compound & system & functional & ΔH$_{sol}$(F on N site) [eV] & ΔH$_{sol}$(F on N site) at saturation [eV] & misfit volume of substitutional fluorine on the nitrogen sublattice [Å³] \\
\hline
rock salt manganese mononitride & F in dilute solid solution & DFT-r2SCAN & -2.90 & 1.15 & 6.6 \\